Simulation summary

| compound | space group | method | volume of the conventional unit cell [Å³] | number of formula units Z |
|---|---|---|---|---|
| C₂Hf₃N | C2/m | r2SCAN meta-GGA | 291.2 | 4 |